[HSE06] cubic KBaLaWO6 in F-43m: magnetic moment = 0.00 Bohr magnetons per atom
[r2SCAN+rVV10] hexagonal Nb2TeSe3 in P-6m2: total spin moment (SOC included) = 1.47 μB per formula unit
[r2SCAN] rhombohedral Sc4Ru2PdSn in R-3m: atomic volume = 18.0 Å3/atom
[r2SCAN+rVV10+SOC] CaLa2Pd in Pnma, (001) surface, 9.6 Å film: calculated Eg = 0.00 eV